DFT results

crystal; symmetry; case; measured; theory; result
Y2S3; Ia-3, no. 206; -; Y2S3 (monoclinic, P21/m): band gap = 2.58 eV; HSE06; calculated electronic band gap 3.14 eV
Al4Sb3As; P-43m, no. 215; free carriers (electrons); -; r2SCAN with spin–orbit coupling; "thermopower at 600 K for a doping level of 1e+18 cm⁻³ -414 μV K⁻¹; thermopower at 600 K for a doping level of 1e+19 cm⁻³ -236 μV K⁻¹; thermopower at 600 K for a doping level of 1e+20 cm⁻³ -138 μV K⁻¹"
Ac2GeCl2; P-3m1, no. 164; at T = 600 K; -; r2SCAN+rVV10; "lattice contribution to the thermal conductivity 1.3 W/(m·K); lattice thermal conductivity without isotope scattering 1.3 W/(m·K); polycrystalline lattice thermal conductivity (100 nm grain size) 0.98 W/(m·K); phonon thermal diffusivity D_ph 1.0 mm²/s; C_V per unit volume 1.31 MJ/(m³ K); anharmonic phonon linewidth as a percentage of phonon frequency (weighted by heat capacity) 5.5"
Y2IrCuC; P4/mmm, no. 123; -; -; r2SCAN; "distance between the nearest iridium and carbon atoms 1.91 angstrom; distance between the nearest yttrium and carbon atoms 2.48 angstrom; distance between the nearest yttrium and copper atoms 3.13 angstrom"
LaAuGa3; I-4m2, no. 119; -; -; r2SCAN; worst-axis ρ_0λ 22.1 ×10⁻¹⁶ Ω m²
Hf2Pd9Al; P4/mmm; -; -; r2SCAN; "ħω_p 3.07 eV; r.m.s. Fermi speed 5.15 ×10⁵ m/s; bulk resistivity × electron mean free path 30.0 ×10⁻¹⁶ Ω m²; plasma frequency along the direction where it is lowest 2.85 eV; ω_p,max 3.17 eV; ρ × λ (best axis) 27.7 ×10⁻¹⁶ Ω m²"
C12H12FeN10O2; P2_1/c, no. 14; -; -; r2SCAN+rVV10; "Fe 3d PDOS per atom integrated over occupied states 6.5; normalized first moment of the occupied Fe 3d projected density of states about the VBM -0.77 eV; C 2p PDOS per atom integrated over occupied states 2.5; normalized first moment of the occupied C 2p projected density of states about the VBM -6.21 eV; O 2p PDOS per atom integrated over occupied states 5.0; normalized first moment of the occupied O 2p projected density of states about the VBM -6.13 eV"
Y3Mg3Rh2Ga; P-62m; -; -; r2SCAN; "average volume of yttrium atoms by Bader partitioning 17.1 Å³; average volume of magnesium atoms by Bader partitioning 7.5 Å³; average volume of rhodium atoms by Bader partitioning 38.0 Å³; average volume of gallium atoms by Bader partitioning 40.8 Å³"